DFT results

Calculations on Sr4MgTe5 [I4/mmm] with HSE06 yield a calculated electronic band gap of 2.23 eV.
With r2SCAN, we obtain for Pd3S8 [R-3] a mass density of 4.74 g/cm3, a decomposition energy (negative if stable) of 57 meV per atom, a crystal binding energy relative to isolated atoms of 3.49 eV/atom and a N(E_F) of 0.39 per eV per atom.